DFT results

Cl1 In1 [Pa3̄]
functional: r2SCAN+rVV10
conventional cell volume (16 atoms): 440.6 Å³

Ag2 S3 Si1 [Cmc2₁]
functional: HSE06 hybrid DFT
conventional cell volume: 518.3 Å³
number of atoms in the cell: 24
volume per atom: 21.60 Å³

Ta2WSnS8 [P3m1]
functional: DFT-LDA
conventional cell volume (12 atoms): 221.4 Å³
volume per atom: 18.45 Å³

Hf1 In3 Zr2 [P4/mmm]
functional: PET-OMAD-S (machine-learned potential)
conventional cell volume: 126.3 Å³
number of atoms in the cell: 6

Dy1 Pm2 Rb3 Te6 [C2/m]
functional: r2SCAN+rVV10
conventional cell volume: 906.5 Å³
number of atoms in the cell: 24
volume per atom: 37.77 Å³

Mn2 O6 Ti1 Zr1 [R3]
functional: SevenNet-0 (machine-learned potential)
conventional cell volume (hexagonal axes): 360.3 Å³
number of atoms in the cell: 30

Na₂SO₄-III
functional: r2SCAN meta-GGA
conventional cell volume: 344.7 Å³
number of atoms in the cell: 28
volume per atom: 12.31 Å³

Br2 Ge1 La2 [C2/m]
functional: MACE-MPA-0+D3(BJ) (machine-learned potential)
conventional cell volume: 340.2 Å³
number of formula units Z: 2

Al1 C3 Cr2 V2 [P6₃/mmc]
functional: r2SCAN meta-GGA
conventional cell volume: 164.0 Å³
number of atoms in the cell: 16
volume per atom: 10.25 Å³

O16 Sr2 Zr7 [R3̄]
functional: r2SCANh
conventional cell volume (hexagonal axes): 951.0 Å³
number of atoms in the cell: 75

MgZrAuAg [F-43m]
functional: SevenNet-0 (machine-learned potential)
conventional cell volume: 306.0 Å³
number of atoms in the cell: 16

B1 C1 V1 W1 [Pm]
functional: PET-OMAD-S (machine-learned potential)
conventional cell volume (Z = 1): 36.93 Å³

Co1 Fe2 Ni1 [Fm3̄m]
functional: r2SCAN meta-GGA
conventional cell volume: 183.7 Å³
number of atoms in the cell: 16

Ca1 F6 Tc1 [R3̄]
functional: DFT (PBEsol)
conventional cell volume (hexagonal axes, Z = 3): 431.6 Å³

Ge1 N2 P1 V4 [P6̄m2]
functional: r2SCAN+rVV10
conventional cell volume: 89.92 Å³
number of formula units Z: 1

Mg1 Pb1 S2 [I4/mcm]
functional: DFT (PBE)
conventional cell volume: 356.2 Å³
number of atoms in the cell: 16

CoNiSi4 [Pmmn]
functional: DFT-LDA
conventional cell volume: 147.9 Å³
number of formula units Z: 2

Ge1 La1 O6 Ta1 [P4₂nm]
functional: SevenNet-0 (machine-learned potential)
conventional cell volume (Z = 2): 232.4 Å³
volume per atom: 12.91 Å³

Ag1 Ga1 S2 [Pmc2₁]
functional: r2SCAN meta-GGA
conventional cell volume: 172.2 Å³
number of atoms in the cell: 8
volume per atom: 21.52 Å³

Ag1 Na3 O1 [Pm3̄m]
functional: DFT (PBEsol)
conventional cell volume: 97.20 Å³
number of atoms in the cell: 5

SrAu2Cu [R-3m]
functional: PET-OMat-S (machine-learned potential)
conventional cell volume (hexagonal axes, Z = 3): 278.0 Å³

Ag1 Ni3 Sb1 Sn2 [Cm]
functional: r2SCAN meta-GGA
conventional cell volume: 241.5 Å³
number of atoms in the cell: 14

Ba4 O12 Sb2 Sc1 Sn1 [R3̄m]
functional: DFT (PBEsol)
conventional cell volume (hexagonal axes): 849.6 Å³
number of formula units Z: 3

Ca3TeO6 [P-31c]
functional: r2SCAN meta-GGA
conventional cell volume: 286.8 Å³
number of formula units Z: 2
volume per atom: 14.34 Å³